First-principles data

SrS3 in Pmma, no. 51 by r2SCAN meta-GGA => total magnetic moment per formula unit 0.00 μB
GdPd2Ga3 in P6/mmm by r2SCAN meta-GGA (remark: the magnetic order is undecided) => magnetic moment 0.00 μB/formula unit
V3O4F2 in Pmn21 by r2SCAN+U => magnetic moment per formula unit 5.00 μB
Ti2ScAs in Cmcm, no. 63 by HSE06 hybrid DFT (remark: another spin order may be lower) => magnetic moment 1.77 μB per formula unit
Sn8TiPb23Te32 in Cm, no. 8 by r2SCAN+rVV10 (remark: the magnetic order is undecided) => magnetic moment per formula unit 2.00 μB
SnNbY in P4/nmm, no. 129 by r2SCAN meta-GGA => total spin moment 0.64 μB/formula unit
MnNF in Pmn2_1, no. 31 by GGA-PBEsol (remark: doubtful: it relaxed to a cell whose proportions differ from the given one's by over 8%) => net moment 0.00 μB/formula unit
PbSr4As4 in P-43n, no. 218 by r2SCAN+rVV10 => total magnetic moment 0.00 μB/formula unit
SnZr in F-43m, no. 216 by HSE06 hybrid DFT => magnetic moment per formula unit 0.00 μB
PtPd6Rb7F21 in R-3, no. 148 by r2SCAN meta-GGA => net moment per formula unit 0.00 μB
CuTe in P-6m2, no. 187 by HSE06 hybrid DFT => total spin moment 0.00 μB/formula unit
Cu2Si2O5 in Aea2, no. 41 by r2SCAN+U+rVV10 => net moment m per formula unit 0.00 Bohr magnetons